We ran r2SCAN+D3(BJ) on trigonal Na2RhO2F (P-3m1, #164) and found that its frequency of the lowest Γ-point optical mode (negative values denote imaginary frequencies) is 128.2 cm^-1, its ε∞ (isotropic average) is 4.344, its directionally averaged long-wavelength refractive index is 2.084 and its optical birefringence (extraordinary minus ordinary) is -0.682.